Computed values

With r²SCAN, we obtain for CaY2MgAu4 [R-3m, No. 166] a real dielectric function ε1(633 nm) of -7.0 and an imaginary relative permittivity (2nk) at 633 nm of 5.9.
With HSE06, we obtain for the lithium-vacancy pair (LiZn–VIn) in InGaZnO4 [P2/m, No. 10] (chemically ordered alloy) (remark: the host may rearrange around Li_Zn–v_In(-1); Li_Zn–v_In can rearrange into a lower defect) an association energy (EF = Ev + Eg/2, energy released on pairing) of 0.26 eV.
With r²SCAN, we obtain for MoPdPt4 [C2/m] an absolute value of eQV_zz/h at the palladium nucleus of 96.8 MHz and a maximum palladium nuclear quadrupole resonance (NQR) frequency of 28.9 MHz.
Calculations on Cd2Be4Se3Te3 [P3m1, No. 156] (+1.6% (0001) biaxial strain) with CAM-B3LYP yield a calculated bandgap of 4.06 eV.